Computed values

r2SCAN meta-GGA gives tetragonal Ba$_2$TaO$_4$ (I4/mmm, no. 139) a unit cell volume (Z = 2) of 224.3 Å³ and a volume per atom of 16.02 Å³.

r2SCAN+U gives monoclinic NaNi$_2$InF$_8$ (C2/m, no. 12) a unit cell volume (Z = 2) of 312.5 Å³.

r2SCAN+SOC predicts that TiV2CN2 (I4mm) has a unit cell volume (12 atoms) of 108.6 Å³.

DFT (PBEsol) predicts that monoclinic NbPSe (C2/m, no. 12) has a unit cell volume of 204.4 Å³, a number of formula units Z of 4 and a volume per atom of 17.03 Å³.